compound & symmetry & method & result \\
\hline
monoclinic diboron trisulfide & - & optB86b-vdW & volume of the conventional unit cell (40 atoms) 779.2 Å³; volume per atom 19.48 Å³ \\
intermetallic LaNi₃Rh₂ & Cmmm, No. 65 & DFT-PBEsol & unit cell volume (12 atoms) 179.4 Å³; volume per atom 14.95 Å³ \\